Computed values

GaMoO₆Y in P2₁, No. 4 | r2SCAN | unit cell volume (Z = 2) 214.7 Å³
LaYNi4Sn2 in P-6m2 | PBEsol | unit cell volume 144.7 Å³ | number of formula units Z 1
A15 V3Pt in Pm-3n | r2SCAN | unit cell volume 110.2 Å³ | number of formula units Z 2
Zr₂Si (dizirconium silicide) in Pnma, No. 62 | r2SCAN | unit cell volume 238.3 Å³ | number of formula units Z 4 | volume per atom 19.86 Å³